compound & symmetry & method & result \\
\hline
rock-salt YSb & Fm-3m & PBEsol & volume of the conventional unit cell (8 atoms) 229.1 Å³ \\
GdIrBN & P4/nmm & r2SCAN & unit cell volume 105.3 Å³; number of atoms in the cell 8 \\
Ta3NbMo2C2N4 & Pm & r2SCAN & unit-cell volume 136.3 Å³; number of formula units Z 1 \\
Rh2LaSi2P & I4/mmm, #139 & r²SCAN+SOC & cell volume V 230.2 Å³; number of formula units Z 2 \\
PtPd31La16B32C16 & I-42m, #121 & r2SCAN & cell volume V (192 atoms) 2582 Å³ \\
HfZrSe4 & P-4m2 & LDA & volume of the conventional unit cell (6 atoms) 136.9 Å³ \\
NiPdScMg & F-43m, #216 & HSE06 & volume of the conventional unit cell (16 atoms) 255.5 Å³ \\
AlCuPt2 & P4/mmm, #123 & PBEsol & cell volume (4 atoms) 54.44 Å³; volume per atom 13.61 Å³ \\
hexagonal close-packed Lu & - & BLYP & unit-cell volume (2 atoms) 59.54 Å³ \\
ScSb3Se4Te2 & Cm & PET-OMat-S+D3(BJ) (machine-learned potential) & volume of the unit cell (20 atoms) 553.7 Å³ \\
In2Ni & I4/mcm, #140 & SG4 & unit cell volume 216.6 Å³; number of formula units Z 4 \\
Au2Gd & Cmcm, #63 & r2SCAN & cell volume V 261.1 Å³; number of formula units Z 4; volume per atom 21.76 Å³ \\
InAlLi2Se4 & I-4, #82 & r2SCAN & unit-cell volume 395.7 Å³; number of formula units Z 2 \\
Cu & Fm-3m & PBE & cell volume V (4 atoms) 48.30 Å³ \\
matlockite-type BaFBr & P4/nmm & PBEsol & volume of the conventional unit cell 148.1 Å³; number of formula units Z 2 \\
FeCaC & P4/nmm, #129 & PBEsol & unit cell volume (6 atoms) 93.67 Å³; volume per atom 15.61 Å³ \\
NbTaAl2O8 & Cm, #8 & PBEsol & volume of the unit cell 282.3 Å³; number of formula units Z 2 \\
MgThAsN & R-3m, #166 & r2SCAN & unit-cell volume (hexagonal axes, Z = 12) 998.9 Å³ \\
ordered Rb0.5Li0.5CdCl3 & C2/c, #15 & r²SCAN+rVV10 & unit cell volume (40 atoms) 1172 Å³ \\
CrSbO4 & I4_1md, #109 & PBE+U & conventional cell volume (Z = 4) 269.8 Å³ \\
InPS3 & Immm, #71 & PBEsol & volume of the unit cell (Z = 4) 452.6 Å³ \\
NiLi3C4 & Immm, #71 & PBEsol & cell volume (Z = 2) 157.8 Å³ \\
ordered Tl8Al0.5Ga0.5 & C2/m, #12 & r2SCAN & unit cell volume (36 atoms) 1041 Å³; volume per atom 28.93 Å³ \\
AlInN2 & Cm & PET-OMat-S (machine-learned potential) & unit cell volume 210.2 Å³; number of atoms in the cell 16 \\
Ca3Mg2As2S2 & R-3m & r2SCAN & cell volume V (hexagonal axes, 27 atoms) 628.8 Å³ \\
ordered Si0.5Ge0.5 & P2_1/m, #11 & PBE & unit cell volume 176.7 Å³; number of atoms in the cell 8 \\
WNbS4 & P-6m2, #187 & PBE+D3(BJ) & volume of the conventional unit cell 108.0 Å³; number of formula units Z 1 \\
SnSiO3 & Pm-3m & MACE-MPA-0 (machine-learned potential) & volume of the unit cell (5 atoms) 51.98 Å³ \\
SnSi3 & Cm, #8 & SevenNet-l3i5 (machine-learned potential) & volume of the conventional unit cell 191.6 Å³; number of formula units Z 2; volume per atom 23.95 Å³ \\
CoPt5Cu4 & P4/mmm & r2SCAN & conventional cell volume (Z = 1) 134.6 Å³ \\
AlCu2Pt & F-43m, #216 & MACE-MPA-0 (machine-learned potential) & volume of the unit cell 213.9 Å³; number of atoms in the cell 16 \\
PtNa & P-6m2, #187 & r2SCAN & volume of the unit cell (Z = 1) 33.02 Å³; volume per atom 16.51 Å³ \\